Simulation summary

| Compound | Space group | Method | Remark | Result |
|---|---|---|---|---|
| Ba5Ge3 | P4/ncc | GGA-PBEsol | - | unit cell volume (Z = 4) 1154 Å³ |
| TmP5 | P2_1/m | r²SCAN | - | unit cell volume (12 atoms) 238.7 Å³ |
| YCuTe2 | P3m1 | r²SCAN | - | unit cell volume 112.8 Å³; number of atoms in the cell 4 |
| SnSiC2 | P6_3mc | GGA-PBEsol | - | unit cell volume 105.1 Å³; number of formula units Z 2 |
| Ba3OTe2 | P-3m1 | r²SCAN | - | unit cell volume 209.3 Å³; number of formula units Z 1 |
| CoRhIrS4 | Imma | r²SCAN+rVV10 | - | unit cell volume 471.8 Å³; number of formula units Z 4 |
| K2Cu2HfTe4 | C222 | r²SCAN+rVV10 | - | unit cell volume 535.0 Å³; number of formula units Z 2 |
| CoRuPt2Ni6Al6 | Imm2 | GGA-PBEsol | - | unit cell volume (Z = 2) 389.3 Å³ |
| Ge4BiSb3Se10 | Pm | GGA-PBEsol | - | unit cell volume (18 atoms) 464.5 Å³ |
| monoclinic WO3 | P2_1/c | rVV10 | it relaxed far from the starting structure | unit cell volume 432.3 Å³; number of formula units Z 8 |
| Rb2BiIO6 | Fm-3m | GGA-PBEsol | - | unit cell volume 603.8 Å³; number of atoms in the cell 40 |
| SrBeO2 | I-42d | r²SCAN | - | unit cell volume 179.8 Å³; number of formula units Z 4 |
| LuBN | Cmcm | GGA-PBE | - | unit cell volume (12 atoms) 132.5 Å³ |
| Zr3C | C2/m | HSE | - | unit cell volume 153.4 Å³; number of atoms in the cell 8; volume per atom 19.18 Å³ |
| ZrTa3C4 | R-3m | PET-MAD-S 1.6 (machine-learned potential) | - | unit cell volume (hexagonal axes, 24 atoms) 277.6 Å³; volume per atom 11.56 Å³ |
| cuprite (Cu2O) | - | HSE | - | unit cell volume 78.48 Å³; number of formula units Z 2; volume per atom 13.08 Å³ |
| ZrTi3Pt4In2Sb2 | C2 | PET-OMat-S (machine-learned potential) | - | unit cell volume 494.5 Å³; number of formula units Z 2; volume per atom 20.60 Å³ |
| FeTa2Te6 | P-1 | r²SCAN+rVV10 | - | unit cell volume (18 atoms) 511.2 Å³ |
| ScNb | P2_1/m | r²SCAN | - | unit cell volume (4 atoms) 82.68 Å³ |
| CaGa2S4 | Cccm | r²SCAN | - | unit cell volume 621.3 Å³; number of formula units Z 4 |
| Sr2IrPtSn4 | Amm2 | HISS+SOC | - | unit cell volume 388.9 Å³; number of formula units Z 2 |
| BiAl2SbO6 | R3 | r²SCAN+rVV10 | - | unit cell volume (hexagonal axes, Z = 3) 420.6 Å³ |
| BaPt2Cd4 | P4_2/mnm | r²SCAN | - | unit cell volume 317.5 Å³; number of formula units Z 2 |
| ZnSnBiAs | R3m | r²SCAN+rVV10 | - | unit cell volume (hexagonal axes) 355.3 Å³; number of formula units Z 3 |
| Hf2SnGeO8 | Immm | GGA-PBEsol | - | unit cell volume 279.8 Å³; number of formula units Z 2; volume per atom 11.66 Å³ |
| bct Sn | I4/mmm | r²SCAN | - | unit cell volume (2 atoms) 54.46 Å³ |
| LaPd2AsP | P4/nmm | r²SCAN | - | unit cell volume (Z = 2) 188.1 Å³; volume per atom 18.81 Å³ |
| MgAu2O4 | I4_1/a | r²SCANh | - | unit cell volume 329.0 Å³; number of atoms in the cell 28 |
| Ga8As7P | F-43m | r²SCAN | - | unit cell volume 1435 Å³; number of formula units Z 4; volume per atom 22.42 Å³ |
| Ba2Sn3S8 | C2/m | HSE | - | unit cell volume 718.4 Å³; number of atoms in the cell 26 |
| CaAu2S2 | I4_1/amd | r²SCAN | - | unit cell volume (20 atoms) 446.6 Å³; volume per atom 22.33 Å³ |
| CsRb2OsBr8 | P-1 | r²SCAN+rVV10 | - | unit cell volume (12 atoms) 414.0 Å³ |